Compound & Space group & System & measured & Method & Result \\
\hline
Mg$_{5}$InGa & C2/m & - & - & DFT (r2SCAN) & formation energy from the elements -0.13 eV per atom \\
lithium hexafluorostannate (Li$_{2}$SnF$_{6}$) & Cmce & - & - & DFT-PBE & formation energy from the elements -2.71 eV per atom \\
YBeB & P63/mmc & - & - & DFT (r2SCAN) & net spin moment 0.09 μB/atom \\
CaTiN$_{2}$ & Pmmn & - & - & DFT-PBE & ρ 3.55 g/cm3; E$_{coh}$ 5.84 eV per atom \\
PaGeSe & I4/mmm & - & - & r2SCAN+rVV10 & formation energy from the elements -1.16 eV per atom \\
YScAl$_{2}$N$_{4}$ & R$\bar{3}$m & - & - & DFT-PBEsol & cell volume per atom 10.5 Å^3/atom \\
silicon carbide (SiC) & P3m1 & ε$_{biax}$ = -0.75% in the (0001) plane & unstrained SiC (α, P63mc): band gap = 3.1 eV (300 K) & GW (G0W0 from PBE) & calculated band gap E$_{g}$ 1.18 eV \\
bismuth monoxide (BiO) & P$\bar{3}$m1 & - & BiO (phase not stated): formation enthalpy = -49.5 kcal/mol, or -1.07 eV/atom (298 K) & r2SCAN+rVV10 & formation energy from the elements -1.01 eV per atom \\